Ag6ScF12 (space group R-3) by DFT-r2SCAN -> Ag 4d PDOS at EF (states/eV/Ag atom) 0.74, Sc 3d PDOS at EF (states/eV/Sc atom) 0.023, F 2p PDOS at EF (states/eV/F atom) 0.16
K2Mg3SiAs4 (space group C222) by r2SCAN+rVV10 -> electron effective mass along a 0.34 m₀, c-axis electron effective mass 0.34 m₀, effective electron mass in the b direction 1.7 m₀
CuNCO (space group Cm), +3.6% uniaxial strain along [010], other dimensions held by DFT-r2SCAN -> nearest-neighbor distance averaged over all atoms 1.371 Å, minimum first-shell distance around O 1.176 Å, first-shell O bond distance (max.) 1.194 Å
ScSn2TaO6 (space group P4/mmm) by MACE-MPA-0 (machine-learned potential) (remark: without LO-TO splitting) -> highest Γ-point phonon frequency 726 cm-1
KRbAg2O4 (space group Amm2) by DFT-r2SCAN -> enthalpy of formation -0.80 eV per atom
NiPd2O3 (space group R-3m) by r2SCAN+U -> maximum atomic magnetic moment μ_max 1.37 Bohr magnetons, net magnetization 0.02 T, abs((N_↑ − N_↓)/(N_↑ + N_↓)) at EF 56 %, min(E_non-FM) − EFM 33 meV per magnetic atom
GeO2 (101) (rutile type)/Ni (001) interface by r2SCAN+rVV10 with HSE06 band edges -> n-type SBH 0.871 eV
Ti4AuC3 (space group P6_3/mmc) by DFT-r2SCAN -> Fermi-level density of states g(EF) in the presence of SOC 0.36 per eV per atom
BaYF6 (space group P-1) by r2SCAN shifted to the HSE06 gap -> calculated onset–gap separation (E_onset − E_gap) 0.29 eV, direct absorption edge (α = 10 μm⁻¹) 3.16 eV, α_direct at λ = 589 nm 0.00 per μm, ideal PCE at 0.5 μm absorber thickness (direct transitions only) 4.7 %
Mn2Fe3Ni3 (space group R-3m) by DFT-PBEsol (remark: doubtful) -> DOS near EF (about ±0.2 eV) 1.220 states/eV per atom, electron spin polarization in an energy window around EF -2.15 %, maximum local spin moment 2.258 Bohr magnetons
PuIr6Si4 (space group P-6m2) by DFT-r2SCAN -> magnetic moment per atom 0.00 μ_B/atom
CsMnGaF7 (space group C2) by r2SCAN+U -> enthalpy of formation -2.93 eV per atom
LaAs2O4I (space group P4/mmm) by DFT-PBEsol -> enthalpy of formation -1.67 eV per atom
LaMgPd4Al2 (space group R-3m) by DFT-r2SCAN -> unscreened free-carrier plasma energy ħω_p 4.92 eV, minimum unscreened ħω_p over polarizations 3.87 eV, lowest plasmon frequency 11.28 eV, −Re(ε)/Im(ε) at a wavelength of 633 nm 1.2, solar energy absorption of an opaque layer 30 %, T_vis of a 10 nm film 43 %
GdIr3B2 (space group P6/mmm) by DFT-r2SCAN -> rigidity modulus 143 GPa, elastic modulus (E) 363 GPa, Poisson's ratio 0.27, ρ_calc 15.6 g/cm^3, modulus of hydrostatic compression 263 GPa, AU 0.06
fluorite-type NiSi2 (111) deposited on monoclinic Nb2O5 (111) by r2SCAN+rVV10 (remark: this method failed a lab check: work of separation) -> work per unit area to separate the interface into two free surfaces 1.07 J m⁻²